Calculated properties

At the r2SCAN level, NbV4Ga [No. 65] shows a unit cell volume of 175.7 Å³ and a number of formula units Z of 2.
At the PBEsol level, AgZn2InTe4 [No. 121] shows a volume of the unit cell (16 atoms) of 486.3 Å³.
At the r2SCAN level, ScHfAu4 [C2/m] shows a unit-cell volume of 219.6 Å³ and a number of formula units Z of 2.
According to PBEsol, NbPSe [No. 12] has a conventional cell volume (Z = 4) of 203.9 Å³ and a volume per atom of 16.99 Å³.
At the r2SCAN level, Ag3ScO3 [P-1] shows a cell volume (14 atoms) of 197.3 Å³.
At the r2SCAN level, Ca3Ni2Ge7 [No. 65] shows a unit cell volume of 451.7 Å³ and a number of formula units Z of 2.
At the HSE06 level, SrCdAg5 [No. 119] shows a unit cell volume of 301.0 Å³, a number of atoms in the cell of 14 and a volume per atom of 21.50 Å³.
At the HSE06 level, Sc4NiPd2Zn [R-3m] shows a cell volume V (hexagonal axes) of 424.5 Å³ and a number of atoms in the cell of 24.
At the r²SCAN+U level, K2NiRhF6 [I4/mmm] shows a cell volume V of 280.4 Å³ and a number of atoms in the cell of 20.
According to PBEsol, SrAl2P2 [No. 166] has a cell volume (hexagonal axes, 15 atoms) of 335.5 Å³ and a volume per atom of 22.37 Å³.
According to r2SCAN, half-Heusler LiInSn has a conventional cell volume (12 atoms) of 303.2 Å³.
At the MS1 level, UPt4Au [F-43m] shows a unit cell volume of 409.2 Å³ and a number of formula units Z of 4.
At the r2SCAN level, RbPu3F10 [No. 225] shows a unit-cell volume (Z = 8) of 1786 Å³.
According to r²SCAN+rVV10, SiP2N4S [No. 7] has a unit cell volume (Z = 4) of 410.9 Å³ and a volume per atom of 12.84 Å³.
According to r2SCAN, In2Ga2Al2Sb5As [No. 6] has a conventional cell volume of 360.0 Å³ and a number of formula units Z of 1.
According to PBEsol, ZrPtGe [No. 216] has a cell volume V of 230.1 Å³, a number of formula units Z of 4 and a volume per atom of 19.18 Å³.
According to PET-OMAD-S (machine-learned potential), CuIn [No. 221] has a unit cell volume (2 atoms) of 33.31 Å³.
According to r2SCAN, Ta2VB6 [No. 166] has a conventional cell volume (hexagonal axes, 27 atoms) of 237.9 Å³.
According to r²SCAN+rVV10, YCu2Ge2 [No. 139] has a unit cell volume of 165.0 Å³, a number of formula units Z of 2 and a volume per atom of 16.50 Å³.
At the PET-OMAD-S (machine-learned potential) level, HfPtSi [No. 62] shows a unit cell volume (12 atoms) of 189.4 Å³ and a volume per atom of 15.78 Å³.
At the PBEsol level, Hf2Ti2N3 [C2/m] shows a unit cell volume (14 atoms) of 165.3 Å³.
At the r2SCAN level, AgGe13Si17P [No. 6] shows a cell volume (32 atoms) of 678.7 Å³.
According to PET-MAD-S 1.6 (machine-learned potential), HgGa4As4Se [No. 160] has a volume of the unit cell (hexagonal axes) of 719.3 Å³, a number of atoms in the cell of 30 and a volume per atom of 23.98 Å³.
According to PBE, Li2Mg [I4/mmm] has a unit cell volume of 120.1 Å³, a number of formula units Z of 2 and a volume per atom of 20.01 Å³.